DFT results

Compound, Space group, Functional, Result
ordered In0.4Al0.6P, I-4m2, r2SCAN+rVV10, density 3.47 g/cm³; formation energy ΔE_cp relative to the most competing phases 14 meV atom⁻¹; cohesive energy (E_coh) 3.99 eV atom⁻¹
BaSn2IF5, Pmma, r2SCAN+rVV10, density 5.53 g/cm³; formation energy ΔE_cp relative to the most competing phases -20 meV atom⁻¹; cohesive energy (E_coh) 4.45 eV atom⁻¹
MoSTe, F-43m, PET-OMAD-S (machine-learned potential), isotropic aggregate V_P 3.587 km s⁻¹; aggregate shear-wave velocity V_S 1.552 km s⁻¹; Debye temperature Θ_D from the average sound velocity 186.8 K
SrPbAlNbO6, Imm2, hybrid DFT (HSE06), computed band gap 0.16 eV